Formula; Symmetry; Functional; Result
Ag2GeSTe2; Cmc21; PET-OMat-S (machine-learned potential); "unit cell volume 689.2 Å³; number of formula units Z 4; volume per atom 28.72 Å³"
MgCs2I4; I4/mmm; PET-OMAD-S (machine-learned potential); "unit-cell volume (14 atoms) 622.0 Å³; volume per atom 44.43 Å³"